Simulation summary

Ta2SnBa3O9 (space group P63/m, #176), gap: G0W0 by the Bethe-Salpeter equation (on r2SCAN's bands) => BSE binding energy of the lowest singlet exciton 0.425 eV, energy of the first bright exciton relative to the lowest singlet exciton 2 meV, offset above S1 of the lowest singlet exciton that is not optically dark 2 meV, total oscillator strength f_tot of the first bright exciton 2.03 per nm³, lowest bright exciton oscillator strength for optimally polarised light 3.0 per nm³, ΔEST 254.5 meV
Ni3Si (space group Pm-3m) by DFT-r2SCAN => cell volume per atom 10 Å³ per atom
AlBaGeH (space group P3m1, #156) by DFT (LDA) => formation energy -0.6 eV/atom
BP (space group P-6m2, #187), two-dimensional crystal, 3-layer by optB86b-vdW => cleaving energy 0.4 J m-2
Zn3LiKO4 (space group Cm, #8) by a calculation of effective masses (r2SCAN on HSE06's structure, without spin-orbit coupling) => averaged hole mass from the r2SCAN meta-GGA 2.05 m_0, electron effective mass for density of states calculations 0.33 m_0, effective electron mass mn* in the direction of lowest mass 0.31 m_0, effective electron mass mn* in the direction of largest mass 0.38 m_0, interband spacing to the next-higher band at the electron band edge 4.39 eV, valence-band DOS effective mass 2.77 m_0
W3Fe3C (space group Fd-3m), double counting: fixed, kelvin: 600 by PBEsol+DMFT at 600 K with a fixed double counting => minimum of the magnetic-ion character at the VBM and at the CBM (DMFT, 0 if gapless or if the gap is set by a wide band) 0.0 %
Pb3Ac4 (space group I-43d, #220) by r2SCAN+rVV10 => net spin moment 0.0 μ_B/atom
rhombohedral GeTe by r2SCAN+D4 => ρ 5.94 g/cc, formation energy with respect to competing phases 20 meV/atom; vs experimental value: density 6.14 g/cm³
Na3AlF6 (space group P-31m), no spin by r2SCAN+rVV10 => computed electronic band gap 7.4 eV
cubic BAs by DFT-PBEsol => electron effective mass 0.30 m_0
PtRhCu2 (space group I4/mmm, #139) by DFT-PBE => computed electronic band gap 0.0 eV
Cu2ZnGeTe4 (space group I-42m) by DFT-PBEsol => single-crystal elastic constant C44 32.77 GPa, Poisson's ratio (Hill) 0.313, longitudinal wave velocity of the polycrystalline aggregate 3.801 km s⁻¹, isotropic aggregate VS 1.982 km s⁻¹, elastic Debye temperature θD 221.1 K